Simulation summary

1. chromium tantalum sulfide (Cr3TaS8) [R-3m]: DFT-r2SCAN (remark: has imaginary modes) most imaginary phonon frequency -21 cm-1, highest phonon frequency 385 cm-1
2. Ba2Au3Al [Pmm2]: DFT-r2SCAN field gradient Vzz (Al) 3.64 ×10²¹ V/m², field gradient's asymmetry (Al) 0.10, quadrupole coupling size (Al) 12.9 MHz, highest NQR line (Al) 3.86 MHz